Computed values

crystal, space group, functional, result
Cu2PdSi (copper palladium silicide), "I-4m2, tetragonal", DFT-r2SCAN, energy above the ground-state hull 100 meV per atom; cohesive energy (E_coh) 4.35 eV atom⁻¹; electronic density of states at the Fermi level N(E_F) 0.37 per eV per atom; unrenormalized Sommerfeld coefficient γ_0 3.48 mJ/(mol K²); density 8.69 g/cc
Z phase (NbCrN), -, PBEsol+DMFT, electronic specific heat coefficient 3.195 mJ/(mol K²)
NbPtS3Te, "Pm, monoclinic", PBEsol+DMFT, electronic specific heat coefficient 6.792 mJ/(mol K²)
Zr3AgN (zirconium silver nitride), "Cmcm, orthorhombic", "r²SCAN, harmonic", band-edge frequency ratio f_upper/f_lower of the first phononic bandgap calculated with r2SCAN (1 if no gap exists) 1.77; phonon zero-point energy computed with the r2SCAN functional 40.5 meV per atom; vibrational entropy S_vib at 298 K (r2SCAN) 147.5 J/(mol K)